First-principles data

SrAu2P (I-4m2) | optB88-vdW | cell volume 188.8 Å³ | number of formula units Z 2 | volume per atom 23.60 Å³
TiNbAu (P4/nmm) | PBEsol | unit cell volume (6 atoms) 100.6 Å³ | volume per atom 16.77 Å³
AuCu3-type LaSn3 | r²SCAN | unit cell volume (4 atoms) 110.6 Å³
LiCaAs (Pnma) | r2SCAN+rVV10 | volume of the unit cell (12 atoms) 242.8 Å³
AgNbO2F2 (Cmmm) | r²SCAN | unit cell volume (Z = 2) 172.0 Å³
CrP2 (C2/m) | r²SCAN | unit-cell volume 150.4 Å³ | number of formula units Z 4
B2 LaSb | r²SCAN | volume of the unit cell 62.66 Å³ | number of atoms in the cell 2
NaMn4O8 (R-3m) | PBEsol | unit cell volume (hexagonal axes) 474.1 Å³ | number of atoms in the cell 39
PdNi (P-3m1) | PBEsol | cell volume V 50.93 Å³ | number of formula units Z 2 | volume per atom 12.73 Å³
TiP4 (Cmmm) | r²SCAN | cell volume V 162.6 Å³ | number of formula units Z 2
BaCuSi (P2_13) | PET-MAD-S 1.6 (machine-learned potential) | cell volume V 289.8 Å³ | number of atoms in the cell 12 | volume per atom 24.15 Å³
AgCdBr3 (P2_1/m) | r2SCAN+rVV10 | cell volume V (10 atoms) 271.0 Å³
Co3Ga (P6_3/mmc) | r²SCAN | volume of the conventional unit cell 91.04 Å³ | number of formula units Z 2
ZrSe (P4/nmm) | GFN1-xTB (tight binding) (remark: doubtful: it relaxed to a cell whose proportions differ from the given one's by over 8%) | unit-cell volume (Z = 2) 89.35 Å³
Ru2RhNi2Al5 (R-3m) | r²SCAN | volume of the conventional unit cell (hexagonal axes) 379.8 Å³ | number of formula units Z 3
V7Mn8Si (Pm-3m) | r²SCAN | volume of the conventional unit cell (Z = 1) 210.6 Å³